Calculated properties

crystal & symmetry & case & functional & remark & result \\
\hline
TaNb2Si2 & P4/mbm & (1 0 1) slab, 12.3 Å thick layer & rev-vdW-DF2 & - & vacuum work function 4.15 eV \\
KCd2MnO4(OH)4 & P-1 & - & r2SCAN & - & formation energy -1.28 eV per atom \\
cubic NbN(100)/monoclinic SrGeO3(10-1) & - & - & r2SCAN+rVV10 & - & shortest distance across the interface 1.88 Å; interface dipole potential step ΔV -0.265 eV \\
Ba2MgAsP & Cmc21 & - & r2SCAN+rVV10 shifted to the HSE06 gap & - & calculated absorption onset energy minus bandgap 0.25 eV; photon energy hν at the 10 per micron onset of direct absorption 2.39 eV; α_direct at λ = 589 nm 3.9 per μm; ideal solar cell efficiency for a 0.5 μm thick absorber with direct absorption only 20.9 % \\
Al0.5625Ga0.4375As0.8125P0.1875/Al0.5Ga0.5As on GaAs(001) & - & - & HSE06+SOC & - & conduction band offset of Al0.5Ga0.5As with respect to Al0.5625Ga0.4375As0.8125P0.1875 0.138 eV; valence band offset of Al0.5625Ga0.4375As0.8125P0.1875 with respect to Al0.5Ga0.5As -0.102 eV; calculated bandgap of Al0.5625Ga0.4375As0.8125P0.1875 1.92 eV; calculated bandgap of Al0.5Ga0.5As 1.96 eV \\
Cs3CdCl5 & I4/mcm & (1 0 1) slab, outermost layer half a layer of Cl, subsurface Cs, from the bulk band edges & HSE06 & - & surface electron affinity 2.29 eV \\
Ca6AlSi2 & Pnma & - & r2SCAN & - & magnetic moment per atom 0.00 Bohr magnetons per atom \\
BaAgO2 & P4/mmm & - & HSE06 & doubtful: it includes the strain energy of another functional's geometry & formation energy -1.35 eV per atom \\
Er3Cu4Si4 & Immm & - & r2SCAN & - & root mean square displacement (RMSD) of Er along the crystallographic a axis at 298 K 0.064 Å; RMS atomic displacement (Er, b axis, 298 K) 0.075 Å; root mean square atomic displacement (Er, ∥ c, 298 K) 0.064 Å; root mean square displacement (RMSD) of Cu along the crystallographic a axis at 298 K 0.090 Å; RMS atomic displacement (Cu, b axis, 298 K) 0.078 Å; root mean square atomic displacement (Cu, ∥ c, 298 K) 0.098 Å \\
WRu3 & I4/mmm & - & r2SCAN & - & Bader volume averaged over W sites 13.3 Å³; Bader volume averaged over Ru sites 14.4 Å³ \\
C14H9BrN4O & C2/m & - & r2SCAN+rVV10 & - & hole effective mass along the c axis 1.5 m_0; hole effective mass along b 15 m_0 \\
antiperovskite Sc3AlC & Pm-3m & - & r2SCAN, Reuss's bound at 300 K & - & Reuss bulk modulus K_R at 300 K (r2SCAN) 102.5 GPa \\
LiCoMnO4 & Imma & - & r2SCAN+U & - & formation energy -1.82 eV per atom \\
MgPd2Ga & P4/mmm & - & r2SCAN & doubtful: it relaxed to a cell whose proportions differ from the given one's by over 8% & formation energy -0.71 eV per atom \\
Pb2CuPuO8 & C2/m & - & r2SCAN & - & VB1–VB2 splitting in the spin channel of the VBM 0.08 eV \\
CoCuAl12 & Cmmm & - & EAM (force field) & - & bulk modulus 83 GPa \\